crystal  space group  case  theory  remark  result
As3 Ca4  Pbam  Ge incorporated on the As sublattice, Wyck. 4f, x/a = 0, y/b = 0.5, z/c = 0.12  DD-RSH-CAM  further charges may be stable  transition level above valence band (0/-1) 0.17 eV; transition level below conduction band (0/-1) 1.08 eV
Hf1 S2  P6$_{3}$/mmc  -  r²SCAN+rVV10  -  calculated band gap of a free layer 1.37 eV